* KCl(100)/SrS2(001) interface: r²SCAN+rVV10 work of separation W_sep 0.230 J/m^2, closest atomic contact across the interface 3.25 angstrom, dipole-induced potential shift at the interface -0.301 eV
* BAlAs2 (space group Pmm2, No. 25): HSE06 lowest Γ-point phonon frequency excluding acoustic modes (imaginary reported as negative) 75.35 cm⁻¹